r2SCAN+SOC predicts that WPd4 (I4/m, #87) (on the lattice of WNi4) has a density of states within about 0.2 eV of the Fermi level of 0.545 states/eV per atom.